Task: estimate the r2SCAN result for InMg2Rh3 (P4/mmm).
Answer: interband contribution to ε_2 at 0.5 eV 32, interband contribution to ε_2 at 0.75 eV 21, interband contribution to ε_2 at 1 eV 17, interband contribution to ε_2 at 1.25 eV 15, interband contribution to ε_2 at 1.5 eV 15 and interband contribution to ε_2 at 2 eV 14

Task: estimate the r2SCAN result for GdYAgIn (F-43m).
Answer: interband contribution to ε_2 at 3 eV 8.9 and interband contribution to ε_2 at 5 eV 5.5

Task: estimate the r²SCAN+rVV10 result for NaCl-type BiHo.
Answer: interband contribution to ε_2 at 0.5 eV 8.3, interband contribution to ε_2 at 0.75 eV 2.1, interband contribution to ε_2 at 1 eV 9.1, interband contribution to ε_2 at 1.25 eV 16, interband contribution to ε_2 at 1.5 eV 14 and interband contribution to ε_2 at 2 eV 13

Task: estimate the r²SCAN+rVV10 result for Ag4AuTe5 (I4/m).
Answer: interband contribution to ε_2 at 0.5 eV 124, interband contribution to ε_2 at 0.75 eV 59, interband contribution to ε_2 at 1 eV 27, interband contribution to ε_2 at 1.25 eV 13, interband contribution to ε_2 at 1.5 eV 6.6 and interband contribution to ε_2 at 2 eV 3.0